Calculated properties

RuCr [#221] by PBEsol => cell volume (Z = 1) 25.50 Å³, volume per atom 12.75 Å³
CrMo₃ [#71] by MACE-MPA-0 (machine-learned potential) => cell volume 118.6 Å³, number of formula units Z 2